First-principles data

Compound  Space group  Method  Free-carrier plasma frequency [eV]  Square root of the mean-square Fermi velocity [×10⁵ m/s]  ρ0λ product [×10⁻¹⁶ Ω m²]  Minimum unscreened plasma frequency [eV]  Maximum plasma frequency [eV]  Best-axis ρλ [×10⁻¹⁶ Ω m²]
monoclinic intermetallic RhPt₄In  C2/m, #12  r2SCAN  4.38  3.29  9.45  3.62  4.87  8.04